Simulation summary

According to r2SCAN+SOC, C on the N site (C_N) (site 2 of 5) in TiZrHf3N5 (R3m) (site fraction 1/20) (remark: doubtful: it includes the strain energy of another functional's geometry) has an energy of substitution of 1.17 eV. At the r2SCAN level, I on the Se site (I_Se) (site 5 of 5) in Cd3Mg3Se5Te (P3m1) (site fraction 1/20) shows an energy of substitution of 1.92 eV.